Computed values

Crystal; Space group; Method; Resistivity–mean free path product along the worst axis [×10⁻¹⁶ Ω m²]
S2 Sn1 Y4; Cmcm, No. 63; r2SCAN+rVV10; 38.1